- hcp Pd (P63/mmc): PW91 unit cell volume (2 atoms) 30.74 Å³
- 6R-TaS$_2$ (R3m): rVV10 unit cell volume (hexagonal axes) 357.8 Å³, number of atoms in the cell 18, volume per atom 19.88 Å³
- rock-salt AgCl (Fm-3m): GGA-PBEsol unit cell volume 161.4 Å³, number of atoms in the cell 8
- GaCrO$_3$ (C2/c): r2SCAN+U unit cell volume 421.6 Å³, number of formula units Z 8
- Ba$_2$In$_6$Se$_{11}$ (P1): r2SCAN+rVV10 unit cell volume (Z = 1) 578.0 Å³
- MoNAs (Cmc2$_1$): DFT-LDA unit cell volume 147.1 Å³, number of atoms in the cell 12, volume per atom 12.26 Å³
- CaMgScN$_2$ (P3m1): r2SCAN meta-GGA unit cell volume 78.75 Å³, number of atoms in the cell 5
- CsKMnF$_4$ (I4mm): GGA-PBEsol unit cell volume (14 atoms) 253.6 Å³
- InB$_2$N$_3$ (C2/m): r2SCAN+rVV10 unit cell volume 249.1 Å³, number of formula units Z 4, volume per atom 10.38 Å³
- WMnFeGa (F$\bar{4}$3m): AM05 unit cell volume (16 atoms) 193.4 Å³
- AgCuZn$_4$ (C2/m): PET-OMAD-S (machine-learned potential) (remark: doubtful: it relaxed to a cell whose proportions differ from the given one's by over 8%) unit cell volume (Z = 2) 164.8 Å³
- Sc$_3$In$_3$Sn$_2$GeAl$_3$ (P$\bar{1}$): HSE06 hybrid DFT unit cell volume (12 atoms) 248.7 Å³